BaCrV2O8 (P-3m1); HSE06 hybrid DFT; calculated bandgap energy 2.3 eV
LaZrIr (P4/nmm); DFT (PBEsol); formation energy from the elements -0.6 eV per atom